compound; symmetry; theory; DOS at the Fermi level [per eV per atom]
Ta2Se3; C2/m; r2SCAN+rVV10; 0.16
V3Mo3Ru; P21/m; r2SCAN meta-GGA; 0.53
BaCa3Mg; Pm-3m; r2SCAN meta-GGA; 0.98
La4IrTe3; Cmmm; r2SCAN+rVV10; 0.78